compound; symmetry; functional; energy above hull [meV/atom]; cohesive energy [eV/atom]; states at Fermi level [per eV per atom]; unenhanced Sommerfeld coefficient [mJ/(mol K²)]; density [g/cm³]
LaPd2Al3; P6/mmm; r²SCAN; 0.0; 4.70; 0.42; 6.00; 6.44
NbVGe4; C2/m; r²SCAN; 127; 4.59; 0.35; 4.92; 7.80